Simulation summary

According to r²SCAN+rVV10, YBi2O4Cl in P4/mmm has a unit cell volume (Z = 1) of 131.4 Å³. At the rigid-ion Morse (force field) level, calcio-olivine (dicalcium silicate) shows a unit cell volume of 387.9 Å³ and a number of atoms in the cell of 28. According to DFT-PBE, ZrVBi3Sb in Pnnm has a unit cell volume (24 atoms) of 610.8 Å³ and a volume per atom of 25.45 Å³. According to vdW-DF3-opt1, Nb2WSi2 in P4/mbm has a unit cell volume (Z = 2) of 152.1 Å³.